Within r2SCAN+rVV10, intermetallic La6RhBi2 (P-62m, #189) is found to have a K0 of 47 GPa.
Within MACE-MPA-0 (machine-learned potential), Hf4TiBN4 (I4/m) is found to have a volume per atom of 12 Å3/atom.
The point defect B_C in CF2Sc2 (P-3m1, #164) was studied in r2SCAN+rVV10 with HSE06 band edges, where its no. of unpaired electrons for defect charge +1 equals 2, its no. of unpaired electrons for defect charge 0 equals 1 and its no. of unpaired electrons for defect charge -1 equals 0.00.
intermetallic Ni3Rh3Ir2 (C2/m, #12) was studied in r2SCAN meta-GGA, where its average QTAIM charge of Ni equals 0.23 e, its average QTAIM charge of Rh equals -0.06 e and its average QTAIM charge of Ir equals -0.25 e.
the osmium arsenide Os3As2 (P-3m1, #164) was studied in PET-OMat-S (machine-learned potential), where its volume per atom equals 16 Å3/atom.
the rubidium actinium tin selenide RbAcSnSe3 (P21/m, #11) was studied in r2SCAN+rVV10, where its rubidium 4p occupation number per atom equals 6.0, its Rb 4p-band center vs. VBM (occupied states) equals -10.92 eV, its actinium 6d occupation number per atom equals 1.8, its actinium 5f occupation number per atom equals 0.4, its Ac 5f-band center vs. VBM (occupied states) equals -2.14 eV and its tin 5s occupation number per atom equals 1.7.
intermetallic Sc3Co2 (C2/m, #12) was studied in DFT (PBEsol), where its net spin moment equals 0.0 μB/atom.
Within r2SCAN+rVV10, a tetragonal TiAl (001)/cubic CaSe (100) stack is found to have a shortest interfacial contact distance of 2.71 Å and an interface dipole Δ of 2.31 eV.
the gallium tin telluride Ga6SnTe10 (C2, #5) was studied in r2SCAN+rVV10, where its energy separation between the two highest valence bands equals 0.18 eV.
Within DFT (PBEsol), copper zinc tin sulfide (Ama2, #40) (under uniaxial strain of +1.6% in the [100] direction) is found to have a density of electronic states g(E) within roughly 0.4 eV on either side of the Fermi level of 0.302 states/eV per atom, an E_strain of 0.954 meV per atom and a uniaxial stress (tension positive) of 0.949 GPa.
intermetallic Hf2Ta5Fe6 (R-3m, #166) was studied in r2SCAN meta-GGA, where its net spin moment equals 0.0 μB/atom.
The point defect C_N in gamma-tantalum oxynitride (4i site at (0.26, 0, 0.15)) was studied in HSE06 hybrid DFT (remark: further charges may be stable), where its ε(+3/-1) − Ev equals 1.51 eV and its Ec − ε(+3/-1) equals 1.87 eV.
Within r2SCAN meta-GGA, PdF3 (Pnma) is found to have an E_coh per atom of 3.14 eV/atom.
Be (P63/mmc) was studied in B3LYP, where its second-order elastic constant C33 equals 385 GPa, its second-order elastic constant C44 equals 179 GPa and its second-order elastic constant C66 equals 143 GPa. Measurements on it find a C33 of 336 GPa (hcp, single crystal, 298 K), a C44 of 165.5 GPa (hexagonal) and a C66 of 135.3 GPa (hexagonal).
Holes in BaSrMgAsP (Cmc21) was studied in r2SCAN + SOC, where its S (600 K, doping 1e+18 cm⁻³) equals 602 μV K⁻¹, its S (600 K, doping 1e+19 cm⁻³) equals 406 μV K⁻¹, its S (600 K, doping 1e+20 cm⁻³) equals 223 μV K⁻¹ and its S (600 K, doping 1e+21 cm⁻³) equals 83 μV K⁻¹.
Within r2SCAN+rVV10, the barium nickel iridium silicide Ba2NiIrSi2 (P-4m2, #115) is found to have an ε2 at 0.5 eV excluding the intraband (Drude) term of 33, an ε2 at 0.75 eV excluding the intraband (Drude) term of 35, an ε2 at 1 eV excluding the intraband (Drude) term of 23, an ε2 at 1.25 eV excluding the intraband (Drude) term of 17, an ε2 at 1.5 eV excluding the intraband (Drude) term of 14 and an ε2 at 2 eV excluding the intraband (Drude) term of 13.